MACE-MPA-0 (machine-learned potential) run on Mo3FeS4 (P-1) finished: cell volume V = 266.6 Å³, number of formula units Z = 2
PBEsol run on Na2LiWO3Cl3 (R3) finished: cell volume V (hexagonal axes, Z = 3) = 506.1 Å³
SCAN run on Ca2LaInSe2S2 (P2/m) finished: cell volume V = 215.9 Å³, number of atoms in the cell = 8, volume per atom = 26.99 Å³
PET-MAD-S 1.6 (machine-learned potential) run on Ga4NPAs2 (P-42m) finished: cell volume V = 150.8 Å³, number of atoms in the cell = 8, volume per atom = 18.85 Å³
PBEsol run on ScTiN (P-6m2) finished: cell volume V = 81.26 Å³, number of formula units Z = 2
PBEsol run on In3Ga4As7 (R3m) finished: cell volume V (hexagonal axes, Z = 3) = 1051 Å³
r2SCAN run on Cu3ZrO4 (P-1) finished: cell volume V (80 atoms) = 924.0 Å³
r2SCAN+U run on Cs2NiVI6 (Fm-3m) finished: cell volume V = 1513 Å³, number of atoms in the cell = 40
rVV10 run on SnPtS2Te2 (P3m1) finished: cell volume V = 153.7 Å³, number of atoms in the cell = 6
r2SCAN run on WPd4Pt4 (I4/mmm) finished: cell volume V (18 atoms) = 271.6 Å³, volume per atom = 15.09 Å³
r2SCAN+rVV10 run on CrNi5 (Cmmm) finished: cell volume V (12 atoms) = 128.6 Å³
MS1 run on PbN3Cl (P2_1/m) finished: cell volume V = 176.6 Å³, number of formula units Z = 2
SevenNet-l3i5+D3(BJ) (machine-learned potential) run on ordered AgGa0.5Al0.5S2 (C2) finished: cell volume V = 337.7 Å³, number of atoms in the cell = 16
r2SCAN+rVV10 run on YbThIr (Cmcm) finished: cell volume V (36 atoms) = 962.6 Å³, volume per atom = 26.74 Å³
r2SCAN run on BaCu2O2 (I4_1/amd) finished: cell volume V (20 atoms) = 329.8 Å³
MACE-MPA-0 (machine-learned potential) run on C54 titanium disilicide finished: cell volume V (Z = 8) = 335.9 Å³, volume per atom = 14.00 Å³